[GGA-PBEsol] KCs3Cl4 [Pm-3m]: unit-cell volume = 312.6 Å³, number of formula units Z = 1
[r2SCAN meta-GGA] Au3Pt9Zr9Y3Sb16 [R3]: unit cell volume (hexagonal axes, 120 atoms) = 2622 Å³
[GGA-PBE] KAlS2 [I-42d]: unit-cell volume (Z = 4) = 413.9 Å³
[HSE06 hybrid DFT] Ba4SbI2Cl3 [Cm]: unit cell volume = 892.4 Å³, number of formula units Z = 2, volume per atom = 44.62 Å³
[r2SCAN0] neodymium nitride (NdN) [Fm-3m]: conventional cell volume (8 atoms) = 136.2 Å³, volume per atom = 17.03 Å³
[GGA-PBE] ordered Sc0.5Al0.5BN2 [P3m1]: unit cell volume (8 atoms) = 73.59 Å³, volume per atom = 9.199 Å³
[GAM] AlIn2N2As [P3m1]: volume of the conventional unit cell = 222.6 Å³, number of atoms in the cell = 12, volume per atom = 18.55 Å³
[r2SCAN+rVV10] NiCoCrNbO6 [Pna21]: cell volume = 424.8 Å³, number of formula units Z = 4
[MACE-MPA-0 (machine-learned potential)] ordered Hf0.5Ti0.5O2 [C2/m]: unit cell volume = 311.9 Å³, number of atoms in the cell = 24
[r2SCAN-L] ordered Zr0.25Ti0.75TaSi [I4mm]: conventional cell volume = 408.5 Å³, number of atoms in the cell = 24
[r2SCAN meta-GGA] P2O2Te [I4/mmm]: conventional cell volume = 143.2 Å³, number of formula units Z = 2
[MACE-MPA-0 (machine-learned potential)] IrMoSi [Imma]: unit-cell volume = 167.7 Å³, number of formula units Z = 4
[TM] Ga3Al5 [Cmmm] (remark: doubtful: the cell isn't fully relaxed): cell volume = 257.2 Å³, number of atoms in the cell = 16, volume per atom = 16.07 Å³
[r2SCAN meta-GGA] Ti2HfScN4 [P2/m]: cell volume V = 83.60 Å³, number of formula units Z = 1
[optB86b-vdW] matlockite-type BaIF [P4/nmm]: unit cell volume = 170.6 Å³, number of formula units Z = 2
[PET-MAD-S 1.6 (machine-learned potential)] Ti2ZrHfN4 [R-3m]: volume of the conventional unit cell (hexagonal axes) = 257.6 Å³, number of formula units Z = 3, volume per atom = 10.73 Å³